First-principles data

| Crystal | Symmetry | Case | Theory | Remark | Result |
|---|---|---|---|---|---|
| Zr12TiIn3 | P4/mmm | - | r²SCAN | - | N(EF) 0.92 per eV per atom |
| Cd2 S2 Te3 Zn3 | R3m, no. 160 | +1% biaxial strain in the (0001) plane | Stillinger-Weber (force field) | - | volume 27.1 Å³/atom |
| TlSe-type InGaSe2 | I4/mcm | - | r2SCAN+rVV10 | - | calculated density 5.62 g/cm3; decomposition energy ΔEd (compound minus competing phases) 86 meV per atom; atomization energy per atom 3.35 eV atom⁻¹ |
| a-Si0.4286N0.5714 | - | vanadium-for-Si substitution | HSE06 | this method missed its lab check in oxides; a learned potential made the glass; only 3 of 6 sites gave a value | σ of the vertical level E − EV over sites, q = 0 → +1 0.54 eV |
| Ca15 O16 Zn1 | P42/nmc, no. 137 | - | r2SCAN0 | - | theoretical minimum direct band gap 5.36 eV; calculated density 3.39 g/cm3 |
| Ge1 S4 Zn2 | I-4, no. 82 | - | G0W0 from r2SCAN | - | theoretical minimum direct gap minus fundamental gap from G0W0, excluding exciton binding 0.00 eV |
| Al1 Fe1 Ni1 Ti1 | F-43m, no. 216 | neutral Fe_Ti, 32-atom cell | MS-PBEl | - | electronic density of states near the Fermi level (within about 0.4 eV) 0.416 states/eV per atom; spin polarization near EF 58.41 %; total magnetic moment per cell 11.99 μ_B; highest spin moment of any atom 2.772 μ_B |
| B1 Be2 F2 K1 O3 | R32, no. 155 | - | r²SCAN | signs depend on the cell's orientation | r11^el 0.43 pm/V; r41^el 0.00 pm/V |
| Sc3Ni2Ir | P-3m1 | - | r²SCAN | - | volume 16.0 Å³/atom |
| Cd1 Mg2 S5 Zn2 | I-4m2, no. 119 | - | r²SCAN | - | electron DOS mass mde 0.23 m_e; Nc at room temperature 2.8e+18 cm^-3; energy difference between the first and second conduction bands 1.08 eV; effective mass (holes) 1.4 m_e; density of states effective mass of holes 4.2 m_e; valence-band effective DOS at room temperature 2.1e+20 cm^-3 |
| Ni2Te3Se | C2/m | - | r2SCAN+rVV10 | - | average Ni Bader charge 0.17 e; average Te Bader charge 0.02 e; average Se Bader charge -0.40 e |
| TlPO2F2 | Cmcm | - | r2SCAN+rVV10 | - | Tl 6s orbital occupancy per atom 1.9; occupied Tl 6s band center relative to the valence band maximum -2.04 eV; Tl 6p orbital occupancy per atom 0.4; occupied Tl 6p band center relative to the valence band maximum -3.55 eV; P 3p orbital occupancy per atom 1.1; occupied P 3p band center relative to the valence band maximum -5.22 eV |
| K1 Na1 O5 Sm1 Ta1 | P4/nmm, no. 129 | - | r²SCAN | - | phonon free energy Fph(50 K) 57 meV per atom; phonon free energy Fph(100 K) 55 meV per atom; phonon free energy Fph(200 K) 42 meV per atom; phonon free energy Fph(298 K) 21 meV per atom; phonon free energy Fph(600 K) -81 meV per atom; phonon free energy Fph(1000 K) -272 meV per atom |
| Co4 Ge1 Sc2 Sn1 | P4/nmm, no. 129 | on the lattice of Sc2Ir4SnGe | r²SCAN | - | bulk modulus K 77 GPa |
| Cu9 Si2 Zn2 | I-43m, no. 217 | - | r²SCAN | - | width of the photon-energy range with indefinite permittivity 0.00 eV; CIELAB chroma 5; CIE 1976 lightness (L*) 82; a* 5; b* value 1; minimum plasma energy over polarizations 4.34 eV |
| Hf2 N6 Na3 Np1 | C2/m, no. 12 | - | r2SCAN shifted to the HSE06 gap | - | theoretical onset–gap separation (E_onset − E_gap) 0.14 eV; photon energy at which the direct absorption coefficient reaches 10 μm⁻¹ 2.66 eV; direct optical absorption coefficient α at λ = 589 nm 0.79 per μm; theoretical maximum power conversion efficiency of a 0.5 μm thick solar cell from direct absorption 16.6 % |
| MgAu3Zn2 | P4/mmm | - | r²SCAN | - | unscreened intraband plasma energy 8.47 eV; minimum unscreened ħω_p over polarizations 7.40 eV; plasmonic FOM (−Re ε/Im ε) at 633 nm 0.74; solar absorptance at zero transmittance 18 %; daylight transmittance of a 10 nm film 17 %; hyperbolic bandwidth 0.00 eV |
| TlBiF6 | P-31c | - | r2SCAN shifted to the HSE06 gap | - | refractive index in the long-wavelength limit 1.68; high-frequency dielectric constant 2.83; refractive index at a wavelength of 589 nm 1.72; birefringence Δn at long wavelengths 0.045; optical birefringence at 589 nm 0.052; Vd 22 |
| Mn2FeGaO6 | P1 | - | r2SCAN+U | - | max. phonon frequency 665 cm⁻¹; highest Γ-point LO phonon wavenumber 663 cm⁻¹; centroid of the phonon DOS 363 cm⁻¹; TD derived from the average phonon frequency 696 K; width of the largest phonon bandgap 0 cm⁻¹; zero-point vibrational energy 67.5 meV per atom |
| Ag1 Ca1 Te3 Y1 | P21/m, no. 11 | - | r2SCAN+rVV10 | - | Ag 4d orbital occupancy per atom 9.9; occupied Ag 4d band center relative to the valence band maximum -4.45 eV; Y 4d orbital occupancy per atom 1.9; Te 5s orbital occupancy per atom 1.8; occupied Te 5s band center relative to the valence band maximum -10.89 eV; Te 5p orbital occupancy per atom 4.9 |
| C2 Ge1 Nb4 Sb1 | P-6m2, no. 187 | - | PBEsol | - | resistivity ρ at 300 K 24.9 μΩ·cm |
| Y3(SeO3)4F | P63 | - | r²SCAN | - | band gap Eg neglecting spin-orbit coupling (r2SCAN) 5.23 eV |
| C3 Ta1 Ti2 | Pnma, no. 62 | - | r²SCAN | - | elastic tensor component C44 209 GPa; elastic tensor component C55 239 GPa; elastic tensor component C66 210 GPa |
| TbZn(110)/Cr3C(010), lattice match 2 | - | - | r2SCAN+rVV10 | - | work of separation (WoS) 3.80 J/m2; shortest distance across the interface 2.51 angstrom; contact potential difference (CPD) -1.07 eV |